Computed values

monoclinic YScZr2P4 in No. 10 | DFT (r2SCAN) | Y 4d partial density of states at the Fermi level per eV per Y atom 0.33 | Sc 3d partial density of states at the Fermi level per eV per Sc atom 0.44 | Zr 4d partial density of states at the Fermi level per eV per Zr atom 0.85 | P 3p partial density of states at the Fermi level per eV per P atom 0.12
tetragonal La2Rh3IrP4 in No. 115 | DFT (r2SCAN) | La 5d partial density of states at the Fermi level per eV per La atom 0.48 | La 4f partial density of states at the Fermi level per eV per La atom 0.093 | Rh 4d partial density of states at the Fermi level per eV per Rh atom 0.48 | Ir 5d partial density of states at the Fermi level per eV per Ir atom 0.85 | P 3p partial density of states at the Fermi level per eV per P atom 0.26
tetragonal Y2HfGe2 in No. 127 | DFT (r2SCAN) | Y 4d partial density of states at the Fermi level per eV per Y atom 0.55 | Hf 5d partial density of states at the Fermi level per eV per Hf atom 1.35 | Ge 4s partial density of states at the Fermi level per eV per Ge atom 0.008 | Ge 4p partial density of states at the Fermi level per eV per Ge atom 0.19
orthorhombic Ta14NbRh in No. 65 | DFT (r2SCAN) | Ta 5d partial density of states at the Fermi level per eV per Ta atom 0.89 | Nb 4d partial density of states at the Fermi level per eV per Nb atom 0.97 | Rh 4d partial density of states at the Fermi level per eV per Rh atom 0.37
rhombohedral Y3ScAl8 in No. 160 | DFT (r2SCAN) | Y 4d partial density of states at the Fermi level per eV per Y atom 0.95 | Sc 3d partial density of states at the Fermi level per eV per Sc atom 1.09 | Al 3p partial density of states at the Fermi level per eV per Al atom 0.27
orthorhombic La3NiSi3 in No. 44 | DFT (r2SCAN) | La 5d partial density of states at the Fermi level per eV per La atom 0.85 | La 4f partial density of states at the Fermi level per eV per La atom 0.074 | Ni 3d partial density of states at the Fermi level per eV per Ni atom 0.39 | Si 3p partial density of states at the Fermi level per eV per Si atom 0.25
cubic Ti2NbMo in No. 216 | DFT (r2SCAN) | Ti 3d partial density of states at the Fermi level per eV per Ti atom 0.94 | Nb 4d partial density of states at the Fermi level per eV per Nb atom 0.76 | Mo 4d partial density of states at the Fermi level per eV per Mo atom 0.75
orthorhombic Gd2Ru3Ge5 in No. 72 | DFT (r2SCAN) | Gd 5d partial density of states at the Fermi level per eV per Gd atom 0.12 | Gd 4f partial density of states at the Fermi level per eV per Gd atom 0.012 | Ru 4d partial density of states at the Fermi level per eV per Ru atom 0.20 | Ge 4s partial density of states at the Fermi level per eV per Ge atom 0.009 | Ge 4p partial density of states at the Fermi level per eV per Ge atom 0.081
monoclinic La2Mg3Co2Al in No. 8 | DFT (r2SCAN) | La 5d partial density of states at the Fermi level per eV per La atom 0.70 | La 4f partial density of states at the Fermi level per eV per La atom 0.099 | Co 3d partial density of states at the Fermi level per eV per Co atom 0.76 | Al 3p partial density of states at the Fermi level per eV per Al atom 0.58
hexagonal Ba2Zn2GeSi in No. 187 | DFT (r2SCAN) | Ba 5d partial density of states at the Fermi level per eV per Ba atom 0.28 | Zn 3d partial density of states at the Fermi level per eV per Zn atom 0.006 | Ge 4s partial density of states at the Fermi level per eV per Ge atom 0.002 | Ge 4p partial density of states at the Fermi level per eV per Ge atom 0.25 | Si 3p partial density of states at the Fermi level per eV per Si atom 0.14
monoclinic Nb3CTe3 in No. 11 | DFT (r2SCAN) | Nb 4d partial density of states at the Fermi level per eV per Nb atom 0.59 | C 2p partial density of states at the Fermi level per eV per C atom 0.059 | Te 5s partial density of states at the Fermi level per eV per Te atom 0.009 | Te 5p partial density of states at the Fermi level per eV per Te atom 0.20
tetragonal LaPd2Sn2 in No. 129 | DFT (r2SCAN) | La 5d partial density of states at the Fermi level per eV per La atom 0.84 | La 4f partial density of states at the Fermi level per eV per La atom 0.10 | Pd 4d partial density of states at the Fermi level per eV per Pd atom 0.26 | Sn 5s partial density of states at the Fermi level per eV per Sn atom 0.054 | Sn 5p partial density of states at the Fermi level per eV per Sn atom 0.46
SrAgGa2Si in Imm2 | DFT (r2SCAN) | Sr 4d partial density of states at the Fermi level per eV per Sr atom 0.24 | Ag 4d partial density of states at the Fermi level per eV per Ag atom 0.056 | Ga 4s partial density of states at the Fermi level per eV per Ga atom 0.041 | Ga 4p partial density of states at the Fermi level per eV per Ga atom 0.21 | Si 3p partial density of states at the Fermi level per eV per Si atom 0.21
HfZrNi2Cu2Al2 in P-4m2 | DFT (r2SCAN) | Hf 5d partial density of states at the Fermi level per eV per Hf atom 0.56 | Zr 4d partial density of states at the Fermi level per eV per Zr atom 0.65 | Ni 3d partial density of states at the Fermi level per eV per Ni atom 0.42 | Cu 3d partial density of states at the Fermi level per eV per Cu atom 0.14 | Al 3p partial density of states at the Fermi level per eV per Al atom 0.25
orthorhombic Au2BiSb in No. 59 | r2SCAN+rVV10 | Au 5d partial density of states at the Fermi level per eV per Au atom 0.11 | Bi 6s partial density of states at the Fermi level per eV per Bi atom 0.026 | Bi 6p partial density of states at the Fermi level per eV per Bi atom 0.56 | Sb 5s partial density of states at the Fermi level per eV per Sb atom 0.041 | Sb 5p partial density of states at the Fermi level per eV per Sb atom 0.57
orthorhombic La3ScIn2 in No. 65 | DFT (r2SCAN) | La 5d partial density of states at the Fermi level per eV per La atom 0.83 | La 4f partial density of states at the Fermi level per eV per La atom 0.10 | Sc 3d partial density of states at the Fermi level per eV per Sc atom 1.28 | In 5s partial density of states at the Fermi level per eV per In atom 0.019 | In 5p partial density of states at the Fermi level per eV per In atom 0.44